First-principles data

Compound	Space group	Functional	Result
Rb₃HgI₅	#140	HSEsol	cell volume V 1565 Å³; number of formula units Z 4
Sr₂ZnCdO₂Te₂	#8	SevenNet-0 (machine-learned potential)	cell volume V 415.8 Å³; number of formula units Z 2; volume per atom 25.99 Å³
BaAuTl	#189	PBE	cell volume V (9 atoms) 281.5 Å³
HfTaMn₂	#225	PBEsol	cell volume V 231.0 Å³; number of formula units Z 4; volume per atom 14.44 Å³
keatite (silica)	-	PBEsol	cell volume V (Z = 12) 516.2 Å³
AuCuHgSnS₄	#82	PBEsol	cell volume V (16 atoms) 354.8 Å³
MgInBr₃	#221	GAM	cell volume V (Z = 1) 159.5 Å³; volume per atom 31.90 Å³
Ni2CoPd	P4/mmm	PET-OMat-S (machine-learned potential)	cell volume V 47.99 Å³; number of formula units Z 1; volume per atom 12.00 Å³
In₂AlAsTe₃	#6	PBE	cell volume V (Z = 1) 235.3 Å³
Nb₄PdIn	#10	r2SCAN	cell volume V (6 atoms) 107.2 Å³
AgCuPdSn	#31	MACE-MPA-0 (machine-learned potential)	cell volume V 133.0 Å³; number of atoms in the cell 8
wurtz-stannite Cu₂CdSiS₄	-	r2SCAN	cell volume V 305.8 Å³; number of atoms in the cell 16
Sc5SbBi4	I4/m	MACE-MPA-0 (machine-learned potential)	cell volume V (Z = 2) 538.7 Å³
BaIr₂Cu	#160	PBEsol	cell volume V (hexagonal axes, Z = 3) 266.1 Å³
HfZr₂S₃Se₃	#156	MACE-MPA-0+D3(BJ) (machine-learned potential)	cell volume V 208.1 Å³; number of atoms in the cell 9; volume per atom 23.12 Å³
ZrNbCr	#74	r2SCAN	cell volume V 221.2 Å³; number of formula units Z 4